compound	symmetry	system	theory	remark	E_ad of O using RPBE [eV]
Rb2Cd5As4	Cmcm	(111) surface, slab: large	RPBE	relaxed again to a volume 9% larger than its try's	0.91